First-principles data

Compound & Symmetry & Functional & Result \\
\hline
Ti₅V & P-62m, #189 & r2SCAN & conventional cell volume (6 atoms) 99.78 Å³ \\
Li₃YSc₂S₃Te₃ & P31m, #157 & r2SCAN & conventional cell volume (Z = 1) 298.0 Å³; volume per atom 24.84 Å³ \\
ZrTiAgCu & P4mm, #99 & BEEF-vdW & conventional cell volume 70.69 Å³; number of formula units Z 1; volume per atom 17.67 Å³ \\
Pb₂SnNb₃O₉ & P-3m1, #164 & r2SCAN & conventional cell volume 199.8 Å³; number of atoms in the cell 15 \\
antiperovskite Fe₃PdN & - & r2SCAN & conventional cell volume 57.10 Å³; number of formula units Z 1 \\
Y₂GeN₂ & P4/nmm, #129 & r²SCAN+rVV10 & conventional cell volume 149.2 Å³; number of formula units Z 2; volume per atom 14.92 Å³ \\
Mg₅Cd₂O₇ & I4/mmm, #139 & PBE & conventional cell volume 309.4 Å³; number of formula units Z 2; volume per atom 11.05 Å³ \\
CoFe & P-1, #2 & PBE & conventional cell volume 22.78 Å³; number of atoms in the cell 2; volume per atom 11.39 Å³ \\
Mg₂Rh & I4/mmm, #139 & r2SCAN & conventional cell volume (Z = 2) 101.3 Å³ \\
Pd2As & P-62m & r2SCAN & conventional cell volume 140.7 Å³; number of atoms in the cell 9; volume per atom 15.63 Å³ \\
GeH₃Cl & Cmc2₁, #36 & r²SCAN+D4 & conventional cell volume 322.2 Å³; number of atoms in the cell 20 \\
LaNiN₂ & P4/mmm, #123 & HSE03 & conventional cell volume (Z = 1) 52.39 Å³ \\